* orthorhombic HfTiC<sub>2</sub> (Pmmn): GGA-PBEsol unit cell volume 89.44 Å³, number of formula units Z 2
* Pb2ZnWO6 (R3m): r²SCAN volume of the conventional unit cell (hexagonal axes) 393.9 Å³, number of atoms in the cell 30